TlSbHf₂O₆ (space group Amm2, no. 38) by MACE-MPA-0 (machine-learned potential) => unit-cell volume (20 atoms) 292.5 Å³, volume per atom 14.63 Å³
TiSi₃O₈ (space group C2, no. 5) by GGA-PBEsol => cell volume 418.0 Å³, number of formula units Z 2, volume per atom 17.42 Å³
RbAu₂In₅ (space group Immm, no. 71) by r2SCAN meta-GGA => unit-cell volume (Z = 2) 419.0 Å³, volume per atom 26.19 Å³
MgBeSe2 (space group I-42d) by GGA-PBEsol => conventional cell volume 337.0 Å³, number of formula units Z 4
rock salt KCl (space group Fm-3m, no. 225) by PW91 => unit cell volume 256.2 Å³, number of formula units Z 4
Fe₂Ga (space group Pnma, no. 62) by r2SCAN meta-GGA => unit-cell volume (12 atoms) 149.3 Å³
RbCaCl3 (space group Pm-3m) by AFQMC => cell volume (5 atoms) 152.9 Å³
BaAu₂ (space group P6/mmm, no. 191) by SCAN => conventional cell volume 84.83 Å³, number of atoms in the cell 3
Co₅(TeO₆)(TeO₃)₂ (space group P3, no. 143) by r2SCAN+U+rVV10 => unit cell volume 254.0 Å³, number of atoms in the cell 20, volume per atom 12.70 Å³
Cs₂P₂SO₅ (space group Imm2, no. 44) by r2SCAN meta-GGA => unit cell volume 475.0 Å³, number of atoms in the cell 20
Y₂S₃ (space group C2/m, no. 12) by HSE06 hybrid DFT => cell volume (20 atoms) 517.2 Å³
Co₂RhNi₃Mg₆ (space group Immm, no. 71) by HSE06 hybrid DFT => conventional cell volume (24 atoms) 328.5 Å³
MoMn₂Ga (space group P4/mmm, no. 123) by r2SCAN meta-GGA (remark: doubtful) => cell volume V (4 atoms) 58.28 Å³
HfSnO4 (space group P2/c) by r2SCAN meta-GGA => cell volume 145.0 Å³, number of atoms in the cell 12
PdZn2 (space group P-3m1) by SevenNet-0 (machine-learned potential) => volume of the conventional unit cell (Z = 1) 45.17 Å³
Ti3Co4Cu (space group R-3m) by HSE06 hybrid DFT => unit cell volume (hexagonal axes) 289.7 Å³, number of formula units Z 3
MgPd₄Ag₄ (space group I4/mmm, no. 139) by GGA-PBEsol => unit-cell volume 280.5 Å³, number of atoms in the cell 18
Sc₂Nb₇Ni (space group P4/mmm, no. 123) by r2SCAN meta-GGA => cell volume 181.0 Å³, number of formula units Z 1
MoP (space group Pnma, no. 62) by DFT-LDA => volume of the unit cell (8 atoms) 112.4 Å³, volume per atom 14.04 Å³
CdMnTe₂ (space group Cm, no. 8) by GGA-PBEsol => volume of the conventional unit cell 253.7 Å³, number of formula units Z 2, volume per atom 31.71 Å³
Cs₃As (space group Fm-3m, no. 225) by r2SCAN+rVV10 => cell volume (16 atoms) 663.7 Å³
PtCdSb₃ (space group I4mm, no. 107) by rVV10 => unit cell volume (10 atoms) 260.2 Å³
Nb₄V₂Mo₃ (space group P-3m1, no. 164) by r2SCAN+SOC => unit cell volume 144.9 Å³, number of atoms in the cell 9
ZnGa₂Se₄ (space group Fd-3m, no. 227) by GGA-PBEsol => cell volume V 1209 Å³, number of atoms in the cell 56